## LuRaF₅ [C2/c]
r2SCAN meta-GGA results
volume: 15.3 Å³/atom

## Ba₃(AsO₄)₂ (barium arsenate) [R-3m], W at the As position
HSE06 hybrid DFT results
transition level above valence band (+1/0): 4.83 eV
transition level below conduction band (+1/0): 1.46 eV
transition level above valence band (0/-1): 5.19 eV
transition level below conduction band (0/-1): 1.09 eV

## Cs2Pb2(CO3)3 [I213]
r2SCAN meta-GGA results
field gradient Vzz (C): 2.88 ×10²¹ V/m²
field gradient's asymmetry (C): 0.14

## IrNiSe₄ [C2/m]
r2SCAN+rVV10 results
exfoliation energy: 38.4 meV/Å²
exfoliation energy: 145 meV/atom
exfoliation energy from a better stacking: 39.8 meV/Å²
layer states at Fermi level: 0.44 per eV per atom
layer work function: 5.43 eV

## ZrSc₄N₄ [I4/m]
r2SCAN meta-GGA results
interband ε2 (0.5 eV): 35
interband ε2 (0.75 eV): 18
interband ε2 (1 eV): 14
interband ε2 (1.25 eV): 13
interband ε2 (1.5 eV): 18
interband ε2 (2 eV): 6.3

## GaZnRh₄Fe₂ [P4/mmm]
r2SCAN meta-GGA results
shear modulus: 107 GPa
Young's modulus: 275 GPa
Poisson ratio: 0.29
density: 10.3 g/cm³
hydrostatic bulk modulus: 217 GPa
universal anisotropy index: 0.21

## Y3InN [Pm-3m]
r2SCAN meta-GGA results
shear modulus: 70 GPa
Young's modulus: 167 GPa

## SnSe [I4/m], at 300 K
r2SCAN+rVV10 results
lattice thermal conductivity (a): 0.60 W/(m K)
lattice thermal conductivity (b): 0.60 W/(m K)
lattice thermal conductivity (c): 2.5 W/(m K)
observed: SnSe (Pnma): thermal conductivity 0.65 W/(m K) (polycrystal, 300 K, total), thermal conductivity 1.9 W/(m K) (single crystal, along c, 300 K, total)